We ran r²SCAN on YTiSbO6 [P312] and found that its mean onsite force constant of the yttrium atoms is 172 N/m, its mean onsite force constant of the titanium atoms is 335 N/m, its mean onsite force constant of the antimony atoms is 604 N/m and its mean onsite force constant of the oxygen atoms is 218 N/m.